DFT results

Crystal, Symmetry, Case, Functional, Result
cubic pyrochlore calcium pyrotantalate, -, pressurized to 5 GPa, PBEsol, lowest optical phonon at the zone centre (negative if imaginary) 53.76 cm⁻¹; mean electronic relative permittivity 4.942; long-wavelength refractive index (mean over directions) 2.223; birefringence (extraordinary less ordinary index) 0.000
D03 Fe₃Ga, -, applied [001]–[110] shear of +6.75%, PBEsol, lowest optical phonon at the zone centre (negative if imaginary) 186.2 cm⁻¹
Cu₂SrTe₂, I4/mmm, -, PET-MAD-S 1.6+D3(BJ) (machine-learned potential), lowest optical phonon at the zone centre (negative if imaginary) 51.31 cm⁻¹
barium orthovanadate, R-3m, -1.5% uniaxial strain parallel to [1-100], r2SCAN, lowest optical phonon at the zone centre (negative if imaginary) 41.42 cm⁻¹; mean electronic relative permittivity 3.692; long-wavelength refractive index (mean over directions) 1.921
Mg2ZnBN3, P63/mmc, -, PBEsol, lowest optical phonon at the zone centre (negative if imaginary) 26.95 cm⁻¹
Mg3CdO4, P3m1, -, PBEsol, lowest optical phonon at the zone centre (negative if imaginary) 59.86 cm⁻¹
L12 CoNi₃, -, -, PBEsol, lowest optical phonon at the zone centre (negative if imaginary) 213.0 cm⁻¹
AsS₂, C2, -, r²SCAN+D3(BJ), lowest optical phonon at the zone centre (negative if imaginary) 34.54 cm⁻¹
Ga₂LaLuZr, I-4m2, pressurized to 8 GPa, r2SCAN, lowest optical phonon at the zone centre (negative if imaginary) 84.37 cm⁻¹
SrLi2SiSSe3, Cm, -, r2SCAN, lowest optical phonon at the zone centre (negative if imaginary) 82.04 cm⁻¹
PdInAgCu, P4mm, -, HSE06, lowest optical phonon at the zone centre (negative if imaginary) 98.87 cm⁻¹
Cu₈Ir, I4/mmm, -0.75% uniaxial strain parallel to [110], PBEsol, lowest optical phonon at the zone centre (negative if imaginary) 126.1 cm⁻¹